First-principles data

DFT (PBEsol) gives KTlPbI$_4$ in Cm a K$_0$ of 12 GPa.
r2SCAN meta-GGA predicts that YNi$_4$Ga in Cmmm has a K$_0$ of 155 GPa.
r2SCAN meta-GGA predicts that NbPd$_8$ in I4/mmm has a K$_0$ of 196 GPa.
r2SCAN meta-GGA predicts that FeGe$_3$ in P-1 has a K$_0$ of 79 GPa.
r2SCAN meta-GGA predicts that CuNpTe2 in P21/c has a K$_0$ of 51 GPa.
r2SCAN meta-GGA predicts that BaNb$_3$S$_6$ in P-62m has a K$_0$ of 62 GPa.
r2SCAN meta-GGA gives Ni$_2$InAs in Pmmn a K$_0$ of 128 GPa.
r2SCAN meta-GGA predicts that ScTi$_5$Ru$_6$ in Immm has a K$_0$ of 215 GPa.
r²SCAN+U predicts that MnTiO4 in P4/m has a K$_0$ of 129 GPa.
r2SCAN meta-GGA predicts that TbPtIn$_5$ in P4/mmm has a K$_0$ of 77 GPa.
r2SCAN meta-GGA predicts that HoAl in Pbcm has a K$_0$ of 70 GPa.
r²SCAN+rVV10 predicts that boron triiodide in P6$_3$/m has a K$_0$ of 8 GPa.
r2SCAN meta-GGA predicts that PtSnTe in P2$_1$3 has a K$_0$ of 107 GPa.
r2SCAN meta-GGA gives ZrCoRhZn in F-43m a K$_0$ of 157 GPa.
r2SCAN meta-GGA predicts that cubic lead magnesium tungstate has a K$_0$ of 147 GPa.
r²SCAN+rVV10 predicts that CdAl$_4$As$_4$S in R3m has a K$_0$ of 74 GPa.
PET-MAD-S 1.6 (machine-learned potential) predicts that Al$_2$ScPd$_2$ in C2/m has a K$_0$ of 101 GPa.
r2SCAN meta-GGA predicts that Ba$_5$Pb$_3$ in I4/mcm has a K$_0$ of 21 GPa.
r²SCAN+rVV10 predicts that CdSn$_2$As$_2$ in R-3m has a K$_0$ of 59 GPa.
r2SCAN meta-GGA predicts that SmCoSi in P4/nmm has a K$_0$ of 80 GPa.
r²SCAN+rVV10 gives Ag$_{16}$Zn$_8$CoSn$_7$Te$_8$S$_{24}$ in Cm a K$_0$ of 59 GPa.
HSE06 hybrid DFT predicts that Ti$_6$ZnSn in Pm-3 has a K$_0$ of 122 GPa.
r2SCAN meta-GGA predicts that Y$_8$NSe$_3$S$_3$ in R-3m has a K$_0$ of 84 GPa.
r²SCAN+rVV10 gives MoO2F2 in Cmcm a K$_0$ of 41 GPa.
r2SCAN meta-GGA gives Re16Al16Si15As in P4mm a K$_0$ of 222 GPa.
DFT (PBEsol) predicts that Cs2Mg2Au2Se3S in Cm has a K$_0$ of 22 GPa.
r2SCAN meta-GGA gives NaLiO$_2$ in P6$_3$/mmc a K$_0$ of 69 GPa.
SevenNet-0 (machine-learned potential) predicts that Zr$_2$NbC in P-6m2 has a K$_0$ of 120 GPa.
r2SCAN meta-GGA gives LaZnIn in P6$_3$mc a K$_0$ of 60 GPa.
r2SCAN meta-GGA predicts that Zr5Ga6 in Cmmm has a K$_0$ of 120 GPa.
r2SCAN meta-GGA predicts that KAlH2 in Cmcm has a K$_0$ of 20 GPa.
r2SCAN meta-GGA predicts that CuAl$_3$P$_2$Se$_2$ in P-4m2 has a K$_0$ of 81 GPa.